DFT results

crystal	space group	system	functional	result
ThCu2	P6/mmm	-	r²SCAN	convex hull distance ΔE_hull 0.0 meV atom⁻¹; cohesive energy 4.76 eV per atom; N(E_F) 0.61 per eV per atom; Sommerfeld constant without mass enhancement 4.32 mJ/(mol K²); density 10.36 g/cm^3; E_form (SOC) -0.196 eV per atom
VNi	P4/mmm	+0.5% [001] uniaxial strain	PBEsol+DMFT	electronic specific heat coefficient 6.114 mJ/(mol K²)
Mn3PdPt4	Cmmm	-	r²SCAN	convex hull distance ΔE_hull 0.0 meV atom⁻¹; cohesive energy 5.19 eV per atom; N(E_F) 0.46 per eV per atom; Sommerfeld constant without mass enhancement 8.64 mJ/(mol K²); density 14.74 g/cm^3; E_form (SOC) -0.605 eV per atom
NiAgIn4	P4/mmm	at a pressure of 6 GPa	PBEsol+DMFT	electronic specific heat coefficient 4.854 mJ/(mol K²)
Pt5Ni4	C2/m	(001) surface, 7.6 Å thick	PBEsol+DMFT	electronic specific heat coefficient 65.259 mJ/(mol K²)
Y3Mg3IrPt2	P-62m	-	r²SCAN	convex hull distance ΔE_hull 10 meV atom⁻¹; cohesive energy 4.90 eV per atom; N(E_F) 0.60 per eV per atom; Sommerfeld constant without mass enhancement 12.78 mJ/(mol K²); density 8.08 g/cm^3; E_form (SOC) -0.888 eV per atom
ZnIrF6	R-3	-	r²SCAN	vibrational entropy at 50 K 18.4 J/(mol K); vibrational entropy at 100 K 58.4 J/(mol K); vibrational entropy at 200 K 137.6 J/(mol K); vibrational entropy at 298 K 199.2 J/(mol K); vibrational entropy at 600 K 325.6 J/(mol K); vibrational entropy at 1000 K 424.8 J/(mol K)
ScRh3Si2	Imma	-	r²SCAN	convex hull distance ΔE_hull 35 meV atom⁻¹; cohesive energy 5.97 eV per atom; N(E_F) 0.19 per eV per atom; Sommerfeld constant without mass enhancement 2.70 mJ/(mol K²); density 7.47 g/cm^3